Calculated properties

Calculations on BaTi2Nb2O6 (I4/mmm, No. 139) (temperature: 300) with HSE06 yield a share of the heat-carrying phonons' scattering that is by four-phonon collisions at 300 K by the Boltzmann equation in HSE06 of 6.1 % and a free path beyond which half of the heat is carried at 300 K by the Boltzmann equation in HSE06 of 50.9 nm.